{"compound": "BaAgGa₂Si", "space_group": "Imm2, #44", "method": "DFT (r2SCAN)", "volume-normalised absorption cross-section of a small spherical particle in water over 400–700 nm [μm²/μm³]": 13, "volume-normalised absorption cross-section of a small spherical particle in water over 700–1350 nm [μm²/μm³]": 6.6}
{"compound": "Hf₃Ga", "space_group": "Pm3̄m, #221", "method": "DFT (r2SCAN)", "volume-normalised absorption cross-section of a small spherical particle in water over 400–700 nm [μm²/μm³]": 14, "volume-normalised absorption cross-section of a small spherical particle in water over 700–1350 nm [μm²/μm³]": 3.9}